Computed values

* (001) monoclinic Ca₃Al₂As₄ surface (space group C2/c, monoclinic), terminated by a half-occupied layer of Ca, with Al beneath: DFT-r2SCAN mean surface energy 0.69 J/m², mean tensile surface stress averaged over directions 0.1 N/m
* TiFeCoGa (space group F-43m), (100) surface, ending in FeCo over TiGa and, on the other side, ending in TiGa over FeCo: DFT-r2SCAN mean surface energy 3.17 J/m², mean tensile surface stress averaged over directions 3.5 N/m
* (111) B2 HfRh surface, Rh-terminated, with Hf beneath and, on the other side, Hf-terminated, with Rh beneath: DFT-r2SCAN mean surface energy 1.97 J/m², mean tensile surface stress averaged over directions 2.4 N/m
* BaSrZn3 (space group Cmcm), (170) surface, ending in Zn (out of SrZn) over Ba (out of BaZn), Zn, Zn (out of BaZn), Zn (out of SrZn), Sr (out of SrZn) and BaZn and, on the other side, ending in Zn (out of SrZn) over Sr (out of SrZn), Ba (out of BaZn), Zn, Zn (out of BaZn), SrZn, Sr (out of SrZn) and BaZn: r2SCAN+rVV10 mean surface energy 0.67 J/m², mean tensile surface stress averaged over directions 0.3 N/m
* (111) triclinic AgTi₄(PO₄)₆ surface (space group P-1, triclinic), terminated by AgO (out of AgO₂), with O beneath and, on the other side, terminated by O (out of AgO₂), with O beneath: DFT-r2SCAN mean surface energy 0.65 J/m², mean tensile surface stress averaged over directions 0.2 N/m
* (111) Heusler Co₂MnGe surface, terminated by a half-occupied layer of Co, with Ge beneath and, on the other side, terminated by a half-occupied layer of Co, with Mn beneath: DFT-r2SCAN mean surface energy 2.34 J/m², mean tensile surface stress averaged over directions 1.2 N/m
* Fe3B2 (space group P4/mbm), (110) surface, ending in Fe over 2 Fe and, on the other side, ending in B over Fe2B2: DFT-r2SCAN mean surface energy 3.05 J/m², mean tensile surface stress averaged over directions 4.2 N/m
* (100) P-Ti₃AlC surface, TiAl-terminated, with Ti₂C beneath and, on the other side, Ti₂C-terminated, with TiAl beneath: DFT-r2SCAN mean surface energy 2.07 J/m², mean tensile surface stress averaged over directions 2.0 N/m
* Ni3Cu (space group P-6m2), (10-10) surface, ending in Ni over 2 Ni and, on the other side, ending in Cu over 2 Ni: DFT-r2SCAN mean surface energy 2.06 J/m², mean tensile surface stress averaged over directions 1.7 N/m
* (110) monoclinic La₂YB₁₀O₁₉ surface (space group C2, monoclinic), O-terminated, with BO beneath and, on the other side, B-terminated, with 3 O beneath: DFT-r2SCAN mean surface energy 0.81 J/m², mean tensile surface stress averaged over directions 0.4 N/m
* (110) L12 NiPt₃ surface, NiPt-terminated, with 2 Pt beneath and, on the other side, terminated by 2 Pt, with NiPt beneath: DFT-r2SCAN mean surface energy 2.10 J/m², mean tensile surface stress averaged over directions 1.9 N/m
* Zr5Sn3Se (space group P63/mcm), (10-10) surface, ending in Zr over Zr and Sn and, on the other side, ending in ZrSnSe over Zr: DFT-r2SCAN mean surface energy 1.59 J/m², mean tensile surface stress averaged over directions 1.1 N/m
* (0001) NiAs-type FeSb surface (space group P6₃/mmc, hexagonal), Fe-terminated, with Sb beneath and, on the other side, Sb-terminated, with Fe beneath: DFT-r2SCAN mean surface energy 1.25 J/m², mean tensile surface stress averaged over directions 0.1 N/m
* (10-11) rhombohedral Er₂Rh₃Si surface (space group R-3m, rhombohedral), Rh-terminated, with Er beneath and, on the other side, Er-terminated, with Rh₂Si beneath: DFT-r2SCAN mean surface energy 1.83 J/m², mean tensile surface stress averaged over directions 3.0 N/m
* (101) tetragonal Rh₄Zn₂AlSn surface (space group P4/mmm, tetragonal), terminated by a half-occupied layer of Rh, with AlSn, 2 Rh and 2 Zn beneath and, on the other side, terminated by a half-occupied layer of Rh, with 2 Zn, 2 Rh and AlSn beneath: DFT-r2SCAN mean surface energy 2.13 J/m², mean tensile surface stress averaged over directions 2.0 N/m
* (101) orthorhombic La₇GdO₁₂ surface (space group I2₁2₁2₁, orthorhombic), La₃GdO₆-terminated, with O beneath and, on the other side, O-terminated, with La₃O₃ beneath: DFT-r2SCAN mean surface energy 0.94 J/m², filled surface states above valence top 0.27 eV, empty surface states below conduction bottom 0.43 eV, mean tensile surface stress averaged over directions 0.2 N/m
* (001) orthorhombic Co₆Al₅Si surface (space group Cmmm, orthorhombic), terminated by 3 Co, with Al₂Si beneath and, on the other side, terminated by 3 Al, with 3 Co beneath: DFT-r2SCAN mean surface energy 2.75 J/m², mean tensile surface stress averaged over directions 3.3 N/m
* (011) orthorhombic La₄Au₃Ge surface (space group Pmm2, orthorhombic), terminated by a half-occupied layer of Au, with La, La and Ge beneath and, on the other side, terminated by a half-occupied layer of Au, with Au, La, La and Au beneath: DFT-r2SCAN mean surface energy 1.07 J/m², mean tensile surface stress averaged over directions 0.4 N/m
* (311) cubic CmPt₂ surface (space group Fd-3m, cubic), Pt-terminated, with Cm beneath and, on the other side, Cm-terminated, with 3 Pt beneath: DFT-r2SCAN mean surface energy 1.64 J/m², mean tensile surface stress averaged over directions 1.7 N/m
* MnNi4 (space group I4/m), (101) surface, ending in Mn over Ni and, on the other side, ending in Ni over Ni and Ni: DFT-r2SCAN mean surface energy 2.40 J/m², mean tensile surface stress averaged over directions 2.3 N/m
* (001) tetragonal Ba₂Cr₃As₂O₂ surface (space group I4/mmm, tetragonal), terminated by a half-occupied layer of Ba, with CrO₂ beneath and, on the other side, terminated by a half-occupied layer of Ba, with As beneath: DFT-r2SCAN mean surface energy 1.00 J/m², mean tensile surface stress averaged over directions 0.7 N/m
* (211) cubic Pa₃Sb₄ surface (space group I-43d, cubic), Sb-terminated, with Sb and Pa beneath and, on the other side, Sb-terminated, with Pa beneath: r2SCAN+rVV10 mean surface energy 1.17 J/m², mean tensile surface stress averaged over directions 1.0 N/m
* SrV6O11 (space group P63/mmc), (0001) surface, ending in V over 4 O and, on the other side, ending in SrVO3 over V: DFT-r2SCAN mean surface energy 0.94 J/m², mean tensile surface stress averaged over directions 0.2 N/m
* (0001) hexagonal MnBe₂ surface (space group P6₃/mmc, hexagonal), terminated by 3 Be, with Mn beneath and, on the other side, Mn-terminated, with Be beneath: DFT-r2SCAN mean surface energy 2.62 J/m², mean tensile surface stress averaged over directions 0.6 N/m
* (110) tetragonal CdIn₂GeAs₄ surface (space group I-42m, tetragonal), As-terminated, with 2 In beneath and, on the other side, CdGeAs₂-terminated, with As beneath: r2SCAN+rVV10 mean surface energy 0.70 J/m², mean tensile surface stress averaged over directions 0.6 N/m
* (100) orthorhombic Gd₂RuB₆ surface (space group Pbam, orthorhombic), terminated by Gd (out of GdB), with B and GdB beneath and, on the other side, B-terminated, with B (out of GdB) and B beneath: DFT-r2SCAN mean surface energy 2.62 J/m², mean tensile surface stress averaged over directions 1.7 N/m
* (10-11) hexagonal Co₃GaGe₂ surface (space group P6/mmm, hexagonal), terminated by 2 Co, with Ge beneath and, on the other side, Ge-terminated, with CoGa beneath: DFT-r2SCAN mean surface energy 1.83 J/m², mean tensile surface stress averaged over directions 1.0 N/m
* (111) cubic VAl₁₀ surface (space group Fd-3m, cubic), terminated by 3 Al, with VAl₃ beneath and, on the other side, terminated by 3 Al, with 3 Al and 6 Al beneath: DFT-r2SCAN mean surface energy 1.07 J/m², mean tensile surface stress averaged over directions 2.2 N/m
* (110) orthorhombic ZnGaON surface (space group Pca2₁, orthorhombic), GaN-terminated, with GaN beneath and, on the other side, ZnO-terminated, with GaN beneath: DFT-r2SCAN mean surface energy 1.60 J/m², filled surface states above valence top 0.14 eV, mean tensile surface stress averaged over directions -0.6 N/m
* gamma′-Fe4N (space group Pm-3m), (111) surface, ending in N over 4 Fe and, on the other side, ending in 4 Fe over N: DFT-r2SCAN mean surface energy 2.15 J/m², mean tensile surface stress averaged over directions 1.9 N/m
* (100) MgCu2-type LuAl₂ surface, Lu-terminated, with 2 Al beneath and, on the other side, terminated by 2 Al, with Lu beneath: DFT-r2SCAN mean surface energy 1.65 J/m², mean tensile surface stress averaged over directions 1.5 N/m
* Y5Ge6 (space group Cmmm), (010) surface, ending in Y over Ge: DFT-r2SCAN mean surface energy 0.84 J/m², mean tensile surface stress averaged over directions 1.5 N/m